r2SCAN+rVV10 predicts that C2/m In2Si2O7(010) on I-42d CuAlS2(101) has a work of separation per unit area of 1.48 J/m2, a shortest distance across the interface of 1.72 angstrom and an interface dipole of -1.44 eV. r2SCAN+rVV10 gives P63mc GaN(11-20) on Fm-3m CaO(100) a work of separation per unit area of 0.857 J/m2, a shortest distance across the interface of 1.98 angstrom and an interface dipole of 2.11 eV. r2SCAN+rVV10 gives P4/nmm TmOI (001)/P63/mmc WSe2 (0001) a work of separation per unit area of 0.255 J/m2, a shortest distance across the interface of 3.90 angstrom and an interface dipole of -0.0908 eV. r2SCAN+rVV10 gives a film of Ti (0001) on NaCl (110) (rock salt type) (remark: this method failed a lab check: a work of adhesion's change between two substrates) an interface separation energy of 0.890 J/m2, a work of adhesion (limited to the metal's work of cohesion) of 0.893 J/m2 and a Young–Dupré contact angle of 129 deg. r2SCAN+rVV10 predicts that a film of Rh (001) on TiSi (210) (FeB type) (remark: this method failed its lab check) has an interface separation energy of 5.06 J/m2, a work of adhesion (limited to the metal's work of cohesion) of 5.06 J/m2 and a Young–Dupré contact angle of 50 deg. r2SCAN+rVV10 gives P-3m1 HfS2 (0001)/P-4m2 HgCdTe2 (100) [zincblende (110)] a work of separation per unit area of 0.199 J/m2, a shortest distance across the interface of 3.54 angstrom and an interface dipole of 0.178 eV. r2SCAN+rVV10 predicts that P2/c ScNbO4(110) on F-43m BN(110) has a work of separation per unit area of 1.78 J/m2, a shortest distance across the interface of 1.48 angstrom and an interface dipole of -1.73 eV. r2SCAN+rVV10 predicts that Fm-3m MgO(100) on P-3m1 MgBe2N2(10-11) has a work of separation per unit area of 1.35 J/m2, a shortest distance across the interface of 1.75 angstrom and an interface dipole of -0.941 eV. r2SCAN+rVV10 gives Fm-3m ThGe (100)/P63/mmc Ho (0001) a work of separation per unit area of 2.38 J/m2, a shortest distance across the interface of 2.98 angstrom and a contact potential difference of 0.513 eV. r2SCAN+rVV10 gives C2/c SrSiO3(11-1) on I4/mmm Ba4As2O(001) a work of separation per unit area of 0.56 J/m2, a shortest distance across the interface of 2.55 angstrom and an interface dipole of -0.07 eV. r2SCAN+rVV10 gives Pm-3m LaAlO3 (110)/R-3m Sb2Te3 (0001) a work of separation per unit area of 0.372 J/m2, a shortest distance across the interface of 3.18 angstrom and an interface dipole of -0.0319 eV. r2SCAN+rVV10 gives F-43m LiZnN (110)/Ia-3 Sc2O3 (110) a work of separation per unit area of 2.46 J/m2, a shortest distance across the interface of 1.88 angstrom and an interface dipole of 0.379 eV. r2SCAN+rVV10 predicts that Fm-3m NaH (100)/I-42d CuGaS2 (103) has a work of separation per unit area of 0.469 J/m2, a shortest distance across the interface of 1.57 angstrom and an interface dipole of -1.49 eV. r2SCAN+rVV10 predicts that Fm-3m PtIn2 (111)/Fm-3m Pt (110) has a work of separation per unit area of 3.47 J/m2, a shortest distance across the interface of 2.60 angstrom and a contact potential difference of -1.16 eV. r2SCAN+rVV10 predicts that R-3m RbDyS2 (0001)/R-3c Al2O3 (0001) has a work of separation per unit area of 0.48 J/m2, a shortest distance across the interface of 2.48 angstrom and an interface dipole of -2.74 eV. r2SCAN+rVV10 predicts that Cmc21 Ag5SbS4 (010)/P63/mmc BN (0001) has a work of separation per unit area of 0.21 J/m2, a shortest distance across the interface of 3.26 angstrom and an interface dipole of 0.15 eV. r2SCAN+rVV10 predicts that I41/amd Sn (100)/Pnma GeS (100) (remark: this method failed a lab check: work of separation) has a work of separation per unit area of 0.48 J/m2. r2SCAN+rVV10 gives P21/c ZrO2 (111)/P4/nmm PrOI (001) a work of separation per unit area of 0.302 J/m2, a shortest distance across the interface of 3.14 angstrom and an interface dipole of 0.372 eV. r2SCAN+rVV10 gives R-3m RbLuO2(0001) on P63mc ZnO(0001)B, fit 2 a work of separation per unit area of 0.771 J/m2, a shortest distance across the interface of 2.92 angstrom and an interface dipole of -1.53 eV. r2SCAN+rVV10 gives C2/m Pt3Si (10-1)/Pnnm FeAs2 (010) (remark: this method failed a lab check: work of separation) a work of separation per unit area of 1.86 J/m2. r2SCAN+rVV10 predicts that F-43m CuI (110)/F-43m InP (110) has a work of separation per unit area of 1.08 J/m2, a shortest distance across the interface of 2.19 angstrom and an interface dipole of -0.0701 eV. r2SCAN+rVV10 predicts that C2/m CuAl (001)/Fm-3m HoS (100) has a work of separation per unit area of 1.75 J/m2, a shortest distance across the interface of 2.43 angstrom and a contact potential difference of 2.17 eV. r2SCAN+rVV10 predicts that P6/mmm LaZn5(10-10) on Fm-3m Co2MnAl(110), fit 2 has a work of separation per unit area of 3.25 J/m2, a shortest distance across the interface of 2.33 angstrom and a contact potential difference of -0.536 eV. r2SCAN+rVV10 predicts that Fm-3m ScS (100)/I4/mcm CuAl2 (211) has a work of separation per unit area of 1.32 J/m2, a shortest distance across the interface of 2.33 angstrom and a contact potential difference of -1.53 eV.